| Compound | Space group | Theory | Result |
|---|---|---|---|
| Mg10ZnPb | No. 189 | DFT (PBEsol) | volume of the unit cell 264.8 Å³; number of formula units Z 1 |
| Ge2NbAsTe5 | No. 156 | optB88-vdW | volume of the unit cell 260.1 Å³; number of atoms in the cell 9 |
| Gd2H4Te | No. 166 | r2SCAN meta-GGA | volume of the unit cell (hexagonal axes) 300.1 Å³; number of atoms in the cell 21 |
| Cu2InBSe4 | No. 121 | r2SCANh | volume of the unit cell (Z = 2) 325.1 Å³ |
| monoclinic AlNbO4 | C2/m | r2SCAN meta-GGA | volume of the unit cell 282.2 Å³; number of formula units Z 4 |
| Co3Pt5 | No. 123 | MACE-MPA-0 (machine-learned potential) | volume of the unit cell (Z = 1) 112.8 Å³; volume per atom 14.10 Å³ |
| CaMg2PdPt | No. 63 | DFT (PBEsol) | volume of the unit cell (Z = 4) 406.3 Å³ |
| Heusler Co2TiSn | Fm-3m | revPBE+D3 | volume of the unit cell 214.7 Å³; number of atoms in the cell 16 |
| Heusler Mn2VGa | No. 225 | DFT-LDA | volume of the unit cell (Z = 4) 182.2 Å³ |
| SrVNiAs2 | No. 119 | MACE-MPA-0 (machine-learned potential) | volume of the unit cell (Z = 2) 199.7 Å³; volume per atom 19.97 Å³ |
| YTi31C32 | No. 221 | r2SCAN meta-GGA | volume of the unit cell (64 atoms) 659.2 Å³ |
| Pt7IrO15F | No. 6 | B3LYP | volume of the unit cell 267.8 Å³; number of atoms in the cell 24 |
| boron carbide (B13C2) | - | MACE-MPA-0 (machine-learned potential) | volume of the unit cell (hexagonal axes) 334.0 Å³; number of formula units Z 3; volume per atom 7.423 Å³ |
| Si4GeC3 | No. 215 | DFT-LDA | volume of the unit cell (8 atoms) 98.13 Å³ |
| beta-GeS2 | - | r2SCAN+rVV10 | volume of the unit cell (Z = 16) 1240 Å³ |
| SrTlO2Br | P21/m | PET-OMat-S (machine-learned potential) | volume of the unit cell (Z = 2) 256.8 Å³; volume per atom 25.68 Å³ |
| TiSiCSn | No. 31 | DFT (PBEsol) | volume of the unit cell (Z = 2) 121.4 Å³; volume per atom 15.17 Å³ |
| MgZnSi2N4 | No. 4 | DFT (PBE) | volume of the unit cell 171.2 Å³; number of atoms in the cell 16 |
| Sc2Ga3N5 | No. 44 | DFT (PBEsol) | volume of the unit cell (20 atoms) 249.1 Å³ |
| CaBi2S4 | No. 97 | MACE-MPA-0 (machine-learned potential) | volume of the unit cell 359.4 Å³; number of atoms in the cell 14 |
| AcTh2NbO8 | I-42m | r2SCAN meta-GGA | volume of the unit cell (24 atoms) 364.6 Å³ |
| Ta2RuCu | No. 65 | HSE06 hybrid DFT | volume of the unit cell (Z = 2) 122.5 Å³ |
| HfCuSi | No. 194 | HSE06 hybrid DFT | volume of the unit cell 92.18 Å³; number of atoms in the cell 6 |
| Sr3Ca3Pt3AgAu2 | No. 5 | SevenNet-0 (machine-learned potential) | volume of the unit cell (24 atoms) 639.1 Å³ |
| Ge3Te5 | No. 164 | r2SCAN meta-GGA | volume of the unit cell (Z = 1) 235.8 Å³ |
| Cr3GaB4 | No. 47 | r2SCAN meta-GGA | volume of the unit cell (8 atoms) 69.11 Å³ |
| Ti3SnO8 | Immm | r2SCAN meta-GGA | volume of the unit cell 260.2 Å³; number of atoms in the cell 24 |
| KCdF3 | P4/mbm | r2SCAN meta-GGA | volume of the unit cell (10 atoms) 162.4 Å³; volume per atom 16.24 Å³ |
| brownmillerite Ca2Al2O5 | - | r2SCAN+D4 | volume of the unit cell 403.2 Å³; number of formula units Z 4 |
| TiNbNi2Zn2 | P-3m1 | r2SCAN meta-GGA | volume of the unit cell (6 atoms) 80.15 Å³; volume per atom 13.36 Å³ |
| RaBa3Ta2O9 | No. 165 | r2SCAN+rVV10 | volume of the unit cell 499.8 Å³; number of atoms in the cell 30; volume per atom 16.66 Å³ |
| Y2Hf2CuTe2 | No. 139 | r2SCAN meta-GGA | volume of the unit cell 661.6 Å³; number of formula units Z 4 |